Bi2O3 in P21/c (at 300 K) was studied in DFT-r2SCAN, where its cubic anharmonicity of the forces at classical thermal amplitudes as a percentage of the harmonic term equals 15, its four-phonon percentage of the total scattering rate of heat-carrying phonons equals 13 and its percent of lattice heat conduction due to interband phonon tunneling equals 48.
Within DFT-r2SCAN, LiPdAlF6 in P-31c (temp. 300 K) is found to have a cubic anharmonicity of the forces at classical thermal amplitudes as a percentage of the harmonic term of 18, a four-phonon percentage of the total scattering rate of heat-carrying phonons of 6 and a percent of lattice heat conduction due to interband phonon tunneling of 7.
Within r2SCAN+rVV10, B2S2O9 in C2 (temp. 300 K) is found to have a cubic anharmonicity of the forces at classical thermal amplitudes as a percentage of the harmonic term of 12, a four-phonon percentage of the total scattering rate of heat-carrying phonons of 13 and a percent of lattice heat conduction due to interband phonon tunneling of 2.
jervisite (NaScSi2O6) (temp. 600 K) was studied in DFT-r2SCAN, where its cubic anharmonicity of the forces at classical thermal amplitudes as a percentage of the harmonic term equals 19, its four-phonon percentage of the total scattering rate of heat-carrying phonons equals 20 and its percent of lattice heat conduction due to interband phonon tunneling equals 30.
Within DFT-r2SCAN, gahnite (zinc aluminate) (temp. 300 K) is found to have a cubic anharmonicity of the forces at classical thermal amplitudes as a percentage of the harmonic term of 12, a four-phonon percentage of the total scattering rate of heat-carrying phonons of 3 and a percent of lattice heat conduction due to interband phonon tunneling of 3.
BaAg2O4 in I4_1/a (temp. 300 K) was studied in DFT-r2SCAN, where its cubic anharmonicity of the forces at classical thermal amplitudes as a percentage of the harmonic term equals 16, its four-phonon percentage of the total scattering rate of heat-carrying phonons equals 4 and its percent of lattice heat conduction due to interband phonon tunneling equals 3.
Within DFT-r2SCAN, Sr3Ga3Ge2NbO14 in P321 (temp. 600 K) is found to have a cubic anharmonicity of the forces at classical thermal amplitudes as a percentage of the harmonic term of 23, a four-phonon percentage of the total scattering rate of heat-carrying phonons of 24 and a percent of lattice heat conduction due to interband phonon tunneling of 54.
Within DFT-r2SCAN, Li6MoN4 in P42/nmc (at 600 K) is found to have a cubic anharmonicity of the forces at classical thermal amplitudes as a percentage of the harmonic term of 23, a four-phonon percentage of the total scattering rate of heat-carrying phonons of 9 and a percent of lattice heat conduction due to interband phonon tunneling of 18.
Within r2SCAN+U, Mg2InMoO6 in P1 (temp. 300 K) is found to have a cubic anharmonicity of the forces at classical thermal amplitudes as a percentage of the harmonic term of 16, a four-phonon percentage of the total scattering rate of heat-carrying phonons of 4 and a percent of lattice heat conduction due to interband phonon tunneling of 5.
ZrS2 in Fd-3m (at 300 K) was studied in DFT-r2SCAN, where its cubic anharmonicity of the forces at classical thermal amplitudes as a percentage of the harmonic term equals 18, its four-phonon percentage of the total scattering rate of heat-carrying phonons equals 7 and its percent of lattice heat conduction due to interband phonon tunneling equals 8.
PbB2O3F2 in P31m (temp. 600 K) was studied in DFT-r2SCAN, where its cubic anharmonicity of the forces at classical thermal amplitudes as a percentage of the harmonic term equals 16, its four-phonon percentage of the total scattering rate of heat-carrying phonons equals 21 and its percent of lattice heat conduction due to interband phonon tunneling equals 9.
Within r2SCAN+U, ZrVO4 in P2/c (temp. 600 K) is found to have a cubic anharmonicity of the forces at classical thermal amplitudes as a percentage of the harmonic term of 18, a four-phonon percentage of the total scattering rate of heat-carrying phonons of 8 and a percent of lattice heat conduction due to interband phonon tunneling of 18.
Within r2SCAN+rVV10, claudetite (As2O3) in P21/c (at 300 K) is found to have a cubic anharmonicity of the forces at classical thermal amplitudes as a percentage of the harmonic term of 15, a four-phonon percentage of the total scattering rate of heat-carrying phonons of 25 and a percent of lattice heat conduction due to interband phonon tunneling of 11.
Ca3BiO3Cl3 in Pnma (temp. 300 K) was studied in DFT-r2SCAN, where its cubic anharmonicity of the forces at classical thermal amplitudes as a percentage of the harmonic term equals 18, its four-phonon percentage of the total scattering rate of heat-carrying phonons equals 26 and its percent of lattice heat conduction due to interband phonon tunneling equals 47.
Within DFT-r2SCAN, strontium gallium tantalate in C2/m (temp. 300 K) is found to have a cubic anharmonicity of the forces at classical thermal amplitudes as a percentage of the harmonic term of 13, a four-phonon percentage of the total scattering rate of heat-carrying phonons of 16 and a percent of lattice heat conduction due to interband phonon tunneling of 12.
BaSrMgSbP in Cmc2_1 (temp. 300 K) was studied in r2SCAN+rVV10, where its cubic anharmonicity of the forces at classical thermal amplitudes as a percentage of the harmonic term equals 18, its four-phonon percentage of the total scattering rate of heat-carrying phonons equals 5 and its percent of lattice heat conduction due to interband phonon tunneling equals 3.
Ag3NbTe4 in P-43m (temp. 300 K) was studied in r2SCAN+rVV10, where its cubic anharmonicity of the forces at classical thermal amplitudes as a percentage of the harmonic term equals 21, its four-phonon percentage of the total scattering rate of heat-carrying phonons equals 29 and its percent of lattice heat conduction due to interband phonon tunneling equals 2.
Sr4SbPO in I4mm (temp. 300 K) was studied in r2SCAN+rVV10, where its cubic anharmonicity of the forces at classical thermal amplitudes as a percentage of the harmonic term equals 17, its four-phonon percentage of the total scattering rate of heat-carrying phonons equals 19 and its percent of lattice heat conduction due to interband phonon tunneling equals 8.
Within r2SCAN+U, VP2O7 in Fdd2 (temp. 300 K) is found to have a cubic anharmonicity of the forces at classical thermal amplitudes as a percentage of the harmonic term of 13, a four-phonon percentage of the total scattering rate of heat-carrying phonons of 25 and a percent of lattice heat conduction due to interband phonon tunneling of 18.
Within r2SCAN+rVV10, PbBi2Po2S2 in R-3m (at 300 K) is found to have a cubic anharmonicity of the forces at classical thermal amplitudes as a percentage of the harmonic term of 22, a four-phonon percentage of the total scattering rate of heat-carrying phonons of 13 and a percent of lattice heat conduction due to interband phonon tunneling of 20.
Within DFT-r2SCAN, stannite-type copper zinc germanium selenide (temp. 300 K) is found to have a cubic anharmonicity of the forces at classical thermal amplitudes as a percentage of the harmonic term of 22, a four-phonon percentage of the total scattering rate of heat-carrying phonons of 14 and a percent of lattice heat conduction due to interband phonon tunneling of 2.
Within DFT-r2SCAN, M'-type lutetium tantalate (temp. 300 K) is found to have a cubic anharmonicity of the forces at classical thermal amplitudes as a percentage of the harmonic term of 14, a four-phonon percentage of the total scattering rate of heat-carrying phonons of 8 and a percent of lattice heat conduction due to interband phonon tunneling of 7.
Ba2ZnBiAs in P2_1/m (temp. 300 K) was studied in r2SCAN+rVV10, where its cubic anharmonicity of the forces at classical thermal amplitudes as a percentage of the harmonic term equals 22, its four-phonon percentage of the total scattering rate of heat-carrying phonons equals 11 and its percent of lattice heat conduction due to interband phonon tunneling equals 6.
Within r2SCAN+rVV10, bismuth selenobromide in Pnma (temp. 300 K) is found to have a cubic anharmonicity of the forces at classical thermal amplitudes as a percentage of the harmonic term of 18, a four-phonon percentage of the total scattering rate of heat-carrying phonons of 14 and a percent of lattice heat conduction due to interband phonon tunneling of 9.